{"compound": "Cu2In2MgS5", "space_group": "Cm", "method": "DFT (r2SCAN)", "root-mean-square displacement of Cu along one axis at 298 K [Å]": 0.137, "root-mean-square displacement of Mg along one axis at 298 K [Å]": 0.115, "root-mean-square displacement of In along one axis at 298 K [Å]": 0.107, "root-mean-square displacement of S along one axis at 298 K [Å]": 0.104}
{"compound": "Hf", "space_group": "P-62m", "experiment": "Hf (P63/mmc): cohesive energy = 620.1 kJ/mol (enthalpy of formation of monatomic gas at 298 K); Hf (α, hexagonal, P63/mmc): density = 13.31 g/cm³ (293 K)", "method": "DFT (r2SCAN)", "calculated density [g/cm³]": 13.18, "E_hull (compound itself excluded from the hull) [meV per atom]": 88, "energy of cohesion [eV atom⁻¹]": 6.27, "total DOS at the Fermi energy [per eV per atom]": 0.79}
{"compound": "Ge6PtS2Se5", "space_group": "C2/m", "system": "under 1 GPa", "method": "WC", "computed E_gap [eV]": 0.0}
{"compound": "Heusler Co2TiSn", "space_group": "Fm-3m", "system": "j: 0.44, double counting: fixed, bands: r2scan, kelvin: 600", "method": "r2SCAN+DMFT at 600 K with J = 0.44 eV and a fixed double counting", "DMFT magnetic-ion character of the band-edge states (lesser of the two edge values, 0 if there is no gap or a broad band defines it) [%]": 0.00}